## Ga2 Hf1 Pd7 in I4/mmm, tetragonal
r²SCAN results
⟨q$_{Bader}$⟩(Hf): 1.86 e
⟨q$_{Bader}$⟩(Pd): -0.44 e
⟨q$_{Bader}$⟩(Ga): 0.62 e

## ZnNiScO4 in C2/c
r²SCAN+U results
⟨q$_{Bader}$⟩(Zn): 1.35 e
⟨q$_{Bader}$⟩(Ni): 1.43 e
⟨q$_{Bader}$⟩(Sc): 2.08 e
⟨q$_{Bader}$⟩(O): -1.22 e

## As3 Fe4 in C2/m, monoclinic
r²SCAN results
⟨q$_{Bader}$⟩(Fe): 0.47 e
⟨q$_{Bader}$⟩(As): -0.63 e

## La1 N2 in C2/c, monoclinic
r²SCAN results
⟨q$_{Bader}$⟩(La): 1.83 e
⟨q$_{Bader}$⟩(N): -0.91 e

## Rb3CaSn2Cl9 in P-3m1
r²SCAN+rVV10 results
⟨q$_{Bader}$⟩(Rb): 0.91 e
⟨q$_{Bader}$⟩(Ca): 1.57 e
⟨q$_{Bader}$⟩(Sn): 1.36 e
⟨q$_{Bader}$⟩(Cl): -0.78 e

## Cd1 Na4 Tl3 in P$\bar{4}$m2, tetragonal
r²SCAN results
⟨q$_{Bader}$⟩(Na): 0.77 e
⟨q$_{Bader}$⟩(Cd): -0.59 e
⟨q$_{Bader}$⟩(Tl): -0.83 e

## Ce2AtBr5 in Pm
r²SCAN+U results
⟨q$_{Bader}$⟩(Ce): 1.97 e
⟨q$_{Bader}$⟩(At): -0.54 e
⟨q$_{Bader}$⟩(Br): -0.68 e

## Cl6 K1 Pb1 Sc1 in P$\bar{3}$1c, trigonal
r²SCAN+rVV10 results
⟨q$_{Bader}$⟩(K): 0.87 e
⟨q$_{Bader}$⟩(Pb): 1.36 e
⟨q$_{Bader}$⟩(Sc): 2.02 e
⟨q$_{Bader}$⟩(Cl): -0.71 e

## Co3NiAlGe3 in R3
r²SCAN results
⟨q$_{Bader}$⟩(Co): -0.56 e
⟨q$_{Bader}$⟩(Ni): -0.31 e
⟨q$_{Bader}$⟩(Al): 1.98 e
⟨q$_{Bader}$⟩(Ge): 0.00 e

## Ga2 La1 Mg1 Pt4 in R$\bar{3}$m, rhombohedral
r²SCAN results
⟨q$_{Bader}$⟩(La): 1.67 e
⟨q$_{Bader}$⟩(Mg): 1.63 e
⟨q$_{Bader}$⟩(Pt): -1.17 e
⟨q$_{Bader}$⟩(Ga): 0.69 e

## Co2 Ni4 Zn1 in C2/m, monoclinic
r²SCAN results
⟨q$_{Bader}$⟩(Co): 0.13 e
⟨q$_{Bader}$⟩(Ni): -0.13 e
⟨q$_{Bader}$⟩(Zn): 0.25 e

## Cr1 N2 Ti1 in R$\bar{3}$m, rhombohedral
r²SCAN results
⟨q$_{Bader}$⟩(Cr): 1.55 e
⟨q$_{Bader}$⟩(Ti): 1.87 e
⟨q$_{Bader}$⟩(N): -1.71 e

## Ta4 Ti1 W1 in C2/m, monoclinic
r²SCAN results
⟨q$_{Bader}$⟩(Ti): 1.14 e
⟨q$_{Bader}$⟩(Ta): -0.01 e
⟨q$_{Bader}$⟩(W): -1.11 e

## MnCmOTe$_2$ in C2/m, monoclinic
r²SCAN results
⟨q$_{Bader}$⟩(Mn): 1.06 e
average Bader charge of Cm: 1.92 e
⟨q$_{Bader}$⟩(O): -1.35 e
⟨q$_{Bader}$⟩(Te): -0.81 e

## La5 Rh1 Te4 in I4/mmm, tetragonal
r²SCAN+rVV10 results
⟨q$_{Bader}$⟩(La): 1.48 e
⟨q$_{Bader}$⟩(Rh): -1.83 e
⟨q$_{Bader}$⟩(Te): -1.39 e

## Cu3Au in P63/mmc
r²SCAN results
⟨q$_{Bader}$⟩(Cu): 0.19 e
⟨q$_{Bader}$⟩(Au): -0.58 e

## C3 Sc2 Ta4 Zn3 in C2/c, monoclinic
r²SCAN results
⟨q$_{Bader}$⟩(Sc): 1.62 e
⟨q$_{Bader}$⟩(Ta): 1.28 e
⟨q$_{Bader}$⟩(Zn): -0.76 e
⟨q$_{Bader}$⟩(C): -2.03 e

## Ba1 Mn1 S2 in P4/nmm, tetragonal
r²SCAN+rVV10 results
⟨q$_{Bader}$⟩(Ba): 1.49 e
⟨q$_{Bader}$⟩(Mn): 1.16 e
⟨q$_{Bader}$⟩(S): -1.33 e

## Ge1 Pd1 Sr1 in I4$_1$md, tetragonal
r²SCAN results
⟨q$_{Bader}$⟩(Sr): 1.41 e
⟨q$_{Bader}$⟩(Pd): -0.92 e
⟨q$_{Bader}$⟩(Ge): -0.49 e

## Fe1 Si1 Ta1 in Cmcm, orthorhombic
r²SCAN results
⟨q$_{Bader}$⟩(Ta): 1.12 e
⟨q$_{Bader}$⟩(Fe): -0.31 e
⟨q$_{Bader}$⟩(Si): -0.81 e

## B2 Pr1 Ru3 in P6/mmm, hexagonal
r²SCAN results
⟨q$_{Bader}$⟩(Pr): 1.47 e
⟨q$_{Bader}$⟩(Ru): -0.27 e
⟨q$_{Bader}$⟩(B): -0.32 e

## Ge2 Pd1 Pt1 Ti2 in Pm, monoclinic
r²SCAN results
⟨q$_{Bader}$⟩(Ti): 1.56 e
⟨q$_{Bader}$⟩(Pd): -1.24 e
⟨q$_{Bader}$⟩(Pt): -1.64 e
⟨q$_{Bader}$⟩(Ge): -0.12 e

## Zr2RhGa2 in C2/m
r²SCAN results
⟨q$_{Bader}$⟩(Zr): 1.48 e
⟨q$_{Bader}$⟩(Rh): -1.34 e
⟨q$_{Bader}$⟩(Ga): -0.81 e

## HfTi3Se in Pnma
r²SCAN results
⟨q$_{Bader}$⟩(Hf): 0.51 e
⟨q$_{Bader}$⟩(Ti): 0.41 e
⟨q$_{Bader}$⟩(Se): -1.74 e

## Cu4 Ga6 Sr1 in P$\bar{6}$m2, hexagonal
r²SCAN results
⟨q$_{Bader}$⟩(Sr): 1.35 e
⟨q$_{Bader}$⟩(Cu): -0.39 e
⟨q$_{Bader}$⟩(Ga): 0.04 e

## Mn1 Na3 Se8 Sn3 in R$\bar{3}$m, rhombohedral
r²SCAN+rVV10 results
⟨q$_{Bader}$⟩(Na): 0.85 e
⟨q$_{Bader}$⟩(Mn): 1.18 e
⟨q$_{Bader}$⟩(Sn): 1.30 e
⟨q$_{Bader}$⟩(Se): -0.95 e

## Zr4AgZn5 in P4/mmm
r²SCAN results
⟨q$_{Bader}$⟩(Zr): 1.08 e
⟨q$_{Bader}$⟩(Ag): -0.41 e
⟨q$_{Bader}$⟩(Zn): -0.78 e

## CsVO2(SO4) in Pbcm
r²SCAN results
⟨q$_{Bader}$⟩(Cs): 0.93 e
⟨q$_{Bader}$⟩(V): 2.30 e
⟨q$_{Bader}$⟩(S): 4.05 e
⟨q$_{Bader}$⟩(O): -1.21 e

## Fe1 H6 Li4 in R$\bar{3}$c, rhombohedral
r²SCAN results
⟨q$_{Bader}$⟩(Li): 0.88 e
⟨q$_{Bader}$⟩(Fe): 0.25 e
⟨q$_{Bader}$⟩(H): -0.63 e

## O6 Pu1 Sr3 in R$\bar{3}$, rhombohedral
r²SCAN+U results
⟨q$_{Bader}$⟩(Sr): 1.61 e
⟨q$_{Bader}$⟩(Pu): 2.64 e
⟨q$_{Bader}$⟩(O): -1.25 e

## Np1 O3 Sr1 in Imma, orthorhombic
r²SCAN+U results
⟨q$_{Bader}$⟩(Sr): 1.61 e
⟨q$_{Bader}$⟩(Np): 2.47 e
⟨q$_{Bader}$⟩(O): -1.36 e

## Sc5Ga2Te2 in Cmce
r²SCAN results
⟨q$_{Bader}$⟩(Sc): 1.42 e
⟨q$_{Bader}$⟩(Ga): -2.00 e
⟨q$_{Bader}$⟩(Te): -1.56 e